AuCu2Zn (I-4m2), (100) surface, 5.6 Å film
functional: optB88-vdW
remark: doubtful: it includes the strain energy of another functional's geometry
specific surface energy: 1.35 J/m2